Calculations on Ti4NiIr (P4/mmm) with r²SCAN yield a Ti–Ni nearest-neighbor distance of 2.62 Å and a Ti–Ir nearest-neighbor distance of 2.68 Å.
With r²SCAN+SOC, we obtain for ScZrRuPt (F-43m) a mean density of states in a window of roughly ±0.2 eV centred on EF of 0.719 states/eV per atom.